compound	space group	method	result
NbNi5Cu2	I4/mmm	r2SCAN with the coupling to phonons	γ (r2SCAN, with SOC correction if any) 7.19 mJ/(mol K²)
BiTeSe₄	P2/m	Eliashberg theory (on r2SCAN's linear response, with PBEsol's spin-orbit correction)	γ (r2SCAN, with SOC correction if any) 13.21 mJ/(mol K²); r2SCAN superconducting critical temperature from the anisotropic Eliashberg equations with any spin–orbit coupling (SOC) correction applied 2.7 K; electron-phonon interaction constant λ 0.75; superconducting transition temperature from isotropic Eliashberg theory 2.3 K; relative spread of the superconducting gap over the Fermi surface (r2SCAN, with any SOC correction) 70 %; r2SCAN London penetration depth λL in the clean limit, including any SOC correction 103 nm